- RuGa₂ [Fddd, #70]: r²SCAN highest polar LO phonon frequency 301 1/cm
- Mg3Fe2PdO4(BO3)2 [Pbam]: r²SCAN+U ΔE_f -2.29 eV per atom
- Co₅Pt [Cm, #8]: r²SCAN mean Co Bader volume 10.7 Å3, mean Pt Bader volume 16.3 Å3
- Sr₄AsNTe [Cmcm, #63]: r²SCAN+rVV10 (remark: has imaginary modes; without LO-TO splitting) maximum zone-center phonon frequency (no LO-TO splitting) 463 1/cm
- EuIn2P2 [P63/mmc]: r²SCAN+rVV10 (remark: metallic, and in good metals electrons carry most of the heat) bulk modulus divided by modulus of rigidity 1.63, longitudinal acoustic velocity 4.34 km s⁻¹, transverse speed of sound 2.52 km s⁻¹, average sound velocity 2.80 km s⁻¹, θ_D 284 K, glass limit of κ_lat 0.61 W/m-K
- cubic spinel ZnIn₂O₄, neutral oxygen monovacancy (VO), O-rich conditions: r²SCAN formation energy before relaxation 4.53 eV, total moment difference (final − initial) 0.0 Bohr magnetons
- Y2Sc2Sn2N [I4/mmm]: r²SCAN ρλ product along the least favorable axis 49.7 ×10⁻¹⁶ Ω m², spin polarisation of the current 70 %
- Ba₃MgO [Pm3̄m, #221], under biaxial strain of +2% in the (001) plane: GGA-PBEsol mean density of states in a window of roughly ±0.2 eV centred on E_F 0.966 states/eV per atom, strain energy 1.926 meV atom⁻¹, mean biaxial stress (tension positive) 0.507 GPa
- Ca₂Sc₂Si₂O [I4/mmm, #139]: r²SCAN average on-site force constant of Ca 67 N/m, average on-site force constant of Sc 153 N/m, average on-site force constant of Si 98 N/m, average on-site force constant of O 149 N/m
- Sc8SnSb5 [I-4], neutral Sn-on-Sb antisite (site 2 of 2), 28-atom cell: optPBE-vdW mean density of states in a window of roughly ±0.4 eV centred on E_F 0.942 states/eV per atom
- Sb2AlAs3 [P-3m1]: WC ΔE_f -0.03 eV per atom
- Ra₂Na₃AgSi₂S₈ [P2, #3]: r²SCAN ΔE_f -1.40 eV per atom